formula	symmetry	functional	result
C₁₂H₁₅Cl₃NO₅P	P2₁	r2SCAN+SOC	valence spin splitting 0.00 meV; conduction spin splitting 6 meV
Rb2In2(Te4O10)(TeO3)2	P-1	r2SCAN+SOC	valence spin splitting 0.00 meV; valence spin splitting coefficient α 0.00 eV Å; conduction spin splitting 0.00 meV; conduction spin splitting coefficient α 0.00 eV Å
BiRbCs₂Cl₆	P2₁/c	r2SCAN+SOC	valence spin splitting 0.00 meV; valence spin splitting coefficient α 0.00 eV Å; conduction spin splitting 0.00 meV; conduction spin splitting coefficient α 0.00 eV Å
SrMgBiI	R-3m	r2SCAN+SOC	valence spin splitting 0.00 meV; valence spin splitting coefficient α 0.00 eV Å; conduction spin splitting 0.00 meV; conduction spin splitting coefficient α 0.00 eV Å